DFT results

DFT-HSE06 run on triclinic MgHg2Se2S (space group P1, #1) finished: unit-cell volume = 326.0 Å³, number of atoms in the cell = 12
DFT-r2SCAN run on D023 zirconium trialuminide (space group I4/mmm, #139) finished: unit cell volume (16 atoms) = 275.1 Å³
PBEsol+D3 run on trigonal Mg2Zn2S3Se (space group P3m1, #156) finished: cell volume = 169.2 Å³, number of atoms in the cell = 8, volume per atom = 21.15 Å³
PET-OMat-S (machine-learned potential) run on hexagonal Ta6AsP5 (space group P-62m, #189) finished: cell volume V = 193.7 Å³, number of formula units Z = 1
r²SCAN+rVV10 run on BiAlSe2 (space group C2/c) finished: unit cell volume (Z = 4) = 397.9 Å³
DFT-r2SCAN run on hexagonal PtPb (space group P6_3/mmc, #194) finished: unit-cell volume = 89.28 Å³, number of atoms in the cell = 4, volume per atom = 22.32 Å³
DFT-PBEsol run on orthorhombic zinc indium selenide (ZnIn2Se4) (space group Aem2, #39) finished: volume of the unit cell = 741.7 Å³, number of atoms in the cell = 28
DFT-HSE06 run on tetragonal Cs3P7 (space group P4_1, #76) finished: unit-cell volume (Z = 4) = 1436 Å³
PET-OMat-S (machine-learned potential) run on monoclinic SnGe5Se3Te2S (space group Cm, #8) finished: unit-cell volume (24 atoms) = 623.1 Å³
PET-OMat-S (machine-learned potential) run on Fe2CoAl (space group P4/mmm) finished: conventional cell volume = 47.58 Å³, number of atoms in the cell = 4
DFT (LDA) run on orthorhombic PbSiO4 (space group Pmn2_1, #31) finished: unit cell volume = 126.5 Å³, number of formula units Z = 2, volume per atom = 10.54 Å³
r²SCAN+U run on cubic Ra2FeSbO6 (space group Fm-3m, #225) finished: cell volume = 556.8 Å³, number of formula units Z = 4, volume per atom = 13.92 Å³
PET-OMAD-S (machine-learned potential) run on trigonal Cd3Hg3S3TeSe2 (space group P31m, #157) finished: cell volume = 331.4 Å³, number of formula units Z = 1, volume per atom = 27.62 Å³
DFT-r2SCAN run on orthorhombic Ba2Bi3 (space group Immm, #71) finished: unit-cell volume (Z = 2) = 393.5 Å³
DFT-HSE06 run on monoclinic W2Ta2C3 (space group C2/m, #12) finished: conventional cell volume = 162.8 Å³, number of atoms in the cell = 14, volume per atom = 11.63 Å³
DFT-r2SCAN run on tetragonal BeZnSi2As4 (space group I-4, #82) finished: cell volume (Z = 2) = 322.7 Å³, volume per atom = 20.17 Å³